First-principles data

alpha-Zn2V2O7 in C2/c by DFT-r2SCAN -> m_e* at 16° from the (100) plane normal 1.9 m_0, electron mass 16° off the c-axis 2.3 m_0, electron effective mass along b 18 m_0
YNiF₆ (yttrium nickel fluoride) in P1̄, triclinic by r2SCAN+U -> electron effective mass along a direction 7° from [11̄1] 2.4 m_0, electron effective mass along a direction 15° from [111̄] 5.0 m_0, electron effective mass along a direction 10° from [11̄1̄] 12 m_0
KAgPaTe₃ (potassium silver protactinium telluride) in Cmcm, orthorhombic by r2SCAN+rVV10 -> effective electron mass in the a direction 2.5 m_0, electron effective mass along b 12 m_0, electron effective mass along c 24 m_0
PbEuZr₂O₆ (lead europium zirconium oxide) in Imm2, orthorhombic by DFT-r2SCAN -> effective electron mass in the a direction 0.44 m_0, electron effective mass along c 0.60 m_0, electron effective mass along b 1.9 m_0
Fe₃O₂(PO₄)₂ in P2₁/c, monoclinic by r2SCAN+U -> electron effective mass along b 10 m_0, electron effective mass along a direction 9° from [101] 29 m_0
TlNiGaO₄ (thallium nickel gallium oxide) in Imma, orthorhombic by r2SCAN+U -> electron effective mass along c 0.20 m_0, effective electron mass in the a direction 0.21 m_0, electron effective mass along b 0.23 m_0
AgAlSiSe₄ in I4̄, tetragonal by r2SCAN+rVV10 -> ab-plane effective electron mass 0.22 m_0, electron effective mass along c 0.61 m_0
LaPaN₂Te in I4mm, tetragonal by DFT-r2SCAN -> ab-plane effective electron mass 4.0 m_0, electron effective mass along c 0.67 m_0
ordered Hg₀.₅Cd₀.₅Se₂C₂N₂ in I4̄, tetragonal by DFT-r2SCAN -> ab-plane effective electron mass 1.3 m_0, electron effective mass along c 1.5 m_0
Li₂TlBiCl₆ (lithium thallium bismuth chloride) in R3̄, rhombohedral by r2SCAN+rVV10 -> ab-plane effective electron mass 0.84 m_0, electron effective mass along c 1.8 m_0
C₈H₁₆CuN₂O₅ in Pmmn, orthorhombic by r2SCAN+rVV10 -> electron effective mass along b 13 m_0
Ba₂YNpS₆ (barium yttrium neptunium sulfide) in P2₁/c, monoclinic by r2SCAN+rVV10 -> electron effective mass m_e* at 5° from the (001) normal 1.1 m_0, electron effective mass at 5° from the a axis 12 m_0